Computed values

- CaF2 [P42/mnm]: DFT-r2SCAN hole mass (harmonic mean over directions) 4.663 m_e
- LiYO2 [P4/nmm]: DFT (LDA) hole mass (harmonic mean over directions) 1.784 m_e
- Ag2POF5 [Imm2]: DFT-PBEsol (remark: doubtful: two programs disagree under PBEsol) hole mass (harmonic mean over directions) 7.558 m_e
- Zn2HgTe3 [P3m1]: DFT-PBEsol hole mass (harmonic mean over directions) 0.085 m_e, shear modulus (Hill average) 19.74 GPa, Young's modulus (Hill average) 52.01 GPa, elastic constant C11 76.42 GPa, elastic constant C12 32.89 GPa